{"formula": "rhombohedral Ag3 F8 Mn1", "sg": "R-3", "xc": "r2SCAN+U", "net magnetization [μB per atom]": 0.17}
{"formula": "Ba6Cu11F34", "sg": "P-1", "xc": "DFT-r2SCAN", "net magnetization [μB per atom]": 0.00}
{"formula": "tetragonal Cu4 La1 P3", "sg": "P4/nmm", "xc": "DFT-r2SCAN", "net magnetization [μB per atom]": 0.00}
{"formula": "triclinic Ag1 As1 Ga2 P4 Si2", "sg": "P1", "xc": "DFT-r2SCAN", "net magnetization [μB per atom]": 0.00}
{"formula": "monoclinic Nb2 Se1", "sg": "C2/m", "xc": "DFT-r2SCAN", "net magnetization [μB per atom]": 0.00}
{"formula": "CoPd5", "sg": "Cmmm", "xc": "DFT-r2SCAN", "net magnetization [μB per atom]": 0.66}
{"formula": "alpha-molybdenum monoboride", "xc": "DFT-PBEsol", "net magnetization [μB per atom]": 0.00}
{"formula": "rhombohedral Al2 Co3", "sg": "R-3m", "case": "under uniaxial strain of +1.6% in the [0001] direction, other dimensions fixed", "xc": "DFT-PBEsol", "net magnetization [μB per atom]": 0.52}
{"formula": "cubic Co1 P1 Rh1", "sg": "F-43m", "xc": "DFT-r2SCAN", "net magnetization [μB per atom]": 0.00}
{"formula": "monoclinic Mo1 O6 Zr2", "sg": "P21/c", "xc": "DFT-r2SCAN", "remark": "the magnetic order is undecided", "net magnetization [μB per atom]": 0.22}
{"formula": "orthorhombic Co1 Hf2 Zr1", "sg": "Pnma", "xc": "DFT-r2SCAN", "net magnetization [μB per atom]": 0.00}
{"formula": "MoIrSi", "sg": "Pnma", "xc": "DFT-r2SCAN", "net magnetization [μB per atom]": 0.00}
{"formula": "Mg4Rh7P6", "sg": "Im-3m", "xc": "DFT-r2SCAN", "net magnetization [μB per atom]": 0.00}
{"formula": "IrPt5Ni3", "sg": "P31m", "xc": "DFT (LDA)", "remark": "doubtful: the smearing may have much effect on the result", "net magnetization [μB per atom]": 0.26}
{"formula": "monoclinic Co1 Se4 Ti2", "sg": "C2/m", "xc": "DFT-r2SCAN", "net magnetization [μB per atom]": 0.00}
{"formula": "monoclinic F7 Pt1 Sn1", "sg": "C2", "xc": "r2SCAN+rVV10", "net magnetization [μB per atom]": 0.00}
{"formula": "rhombohedral Au12 Cu6 Mn1", "sg": "R-3", "xc": "DFT-r2SCAN", "net magnetization [μB per atom]": 0.00}
{"formula": "hexagonal Co3 Cs2 Sb3", "sg": "P63/mcm", "xc": "r2SCAN+rVV10", "net magnetization [μB per atom]": 0.00}
{"formula": "orthorhombic Cr2 Ge1 Hf1 Se6", "sg": "Fdd2", "xc": "DFT-r2SCAN", "net magnetization [μB per atom]": 0.60}
{"formula": "BaIrSn2", "sg": "Cmcm", "xc": "rev-vdW-DF2", "net magnetization [μB per atom]": 0.00}
{"formula": "tetragonal B1 C1 Co1 Hf1", "sg": "P4/nmm", "xc": "DFT-r2SCAN", "net magnetization [μB per atom]": 0.03}
{"formula": "monoclinic Ag2 Ba2 S5 U1", "sg": "C2/m", "xc": "r2SCAN+rVV10", "net magnetization [μB per atom]": 0.20}
{"formula": "orthorhombic VTe (vanadium monotelluride)", "sg": "Cmcm", "case": "[100] axis strained uniaxially by +2.4%", "xc": "DFT-HSE06", "net magnetization [μB per atom]": 0.00}
{"formula": "Ca2Mo3O8", "sg": "P63mc", "xc": "r2SCAN+U", "net magnetization [μB per atom]": 0.00}